Calculated properties

Compound	Symmetry	System	Method	Remark	Result
tetragonal NbCaGe	P4/nmm, #129	-	DFT-r2SCAN	-	Drude plasma energy ħΩ_p 3.49 eV; RMS Fermi velocity 4.42 ×10⁵ m/s; ρ·λ 21.3 ×10⁻¹⁶ Ω m²; ω_p,min 1.04 eV; maximum Drude plasma frequency 4.21 eV; resistivity–mean free path product along the best axis 15.4 ×10⁻¹⁶ Ω m²
orthorhombic Ba4TeSe3	Pmmm, #47	hole transport	r2SCAN + SOC	-	maximum PF/τ at 300 K with a Seebeck coefficient of at least 100 μV/K in magnitude 10 ×10¹⁰ W/(m K² s)
monoclinic Ga2AgNaS2Te2	C2, #5	-	DFT-r2SCAN	-	lowest zone-center optical phonon frequency (negative if imaginary) 37.00 cm-1; average ε_∞ 6.571; polarization-averaged long-wavelength refractive index 2.563
monoclinic CrMn3Li2O8	C2/m, #12	-	r2SCAN+U	-	site-projected magnetic moment of Cr -2.40 Bohr magnetons
Zr4AlIn	Amm2	-	DFT-HSE06	-	volume per atom 21.4 Å³ per atom
hexagonal CdScNaH6	P-6, #174	-	DFT-r2SCAN	-	lowest zone-center optical phonon frequency (negative if imaginary) 37.39 cm-1
Ba3Sc2W2O12	Pn-3m	(210) surface	DFT-r2SCAN	perhaps lowered by a distortion	γ_surf 1.27 J/m2
monoclinic YCsSiO4	P2_1/m, #11	-	r2SCAN shifted to the HSE06 gap	-	long-wavelength index of refraction 1.69; high-frequency dielectric constant 2.87; index of refraction n for 589 nm light 1.71; zero-frequency electronic birefringence Δn(0) 0.030; birefringence Δn at 589 nm 0.031; Abbe number 57